First-principles data

## wurtzite AlN (space group P63mc), interstitial N next to interstitial N
HSE06 hybrid DFT results
remark: the host may rearrange around N_i–N_i(-4); N_i–N_i(-4) may not be converged
transition level above valence band (-2/-4): 5.20 eV
transition level below conduction band (-2/-4): 0.39 eV

## CdSiN2 (space group Pna21, No. 33)
DFT (PBEsol) results
volume: 11.8 Å³/atom

## C10H26IKN2O6 (space group P-1, No. 2), mobile holes (h⁺)
r2SCAN + spin-orbit coupling results
remark: The holes are so heavy that they may hop rather than move in bands, which the calculation assumes
Seebeck coefficient at 600 K (doping 1e+18 per cm³): 772 μV/K
Seebeck coefficient at 600 K (doping 1e+19 per cm³): 573 μV/K
Seebeck coefficient at 600 K (doping 1e+20 per cm³): 374 μV/K
Seebeck coefficient at 600 K (doping 1e+21 per cm³): 171 μV/K

## Rb3Nd2TbS6 (space group C2/m, No. 12)
r2SCAN+rVV10 results
remark: 4f levels left out
calculated band gap: 2.54 eV